Computed values

When the LiNO₃ (0001) surface [#167] (a half layer of Li termination above NO₃, from the bulk band edges) is calculated with HSE, the E_vac − E_CBM is 2.48 eV.

We ran HSE on the Hg₂SnSiP₄ (001) surface [#82] (a half layer of P termination above HgSi, from the bulk band edges) and found that its E_vac − E_CBM is 4.53 eV.

When the Ca₂RhF₈ (001) surface [#12] (12.7 Å film) is calculated with HSE12s (remark: doubtful: this k-mesh is coarse for a metal), the E_vac − E_CBM is 5.92 eV.

When the (11-20) surface of Mn2SnF6 [P-31m] (8.3 Å film) is calculated with r²SCAN, the E_vac − E_CBM is 2.29 eV.

When the Sb₂Te₂S (011̄11) surface [#166] (Te termination above Sb, from the bulk band edges) is calculated with HSE, the E_vac − E_CBM is 4.16 eV.

When the BeZnSi₂As₄ (001) surface [#82] (a half layer of As termination above ZnSi, from the bulk band edges) is calculated with HSE, the E_vac − E_CBM is 3.91 eV.

We ran HSE on the marcasite-type OsAs₂ (110) surface (As termination above As and 2 Os, from the bulk band edges) and found that its E_vac − E_CBM is 4.68 eV.

When a (110)-oriented surface of tetrarooseveltite (BiAsO₄) (2 O termination above BiAs, from the bulk band edges) is calculated with r²SCAN, the E_vac − E_CBM is 3.91 eV.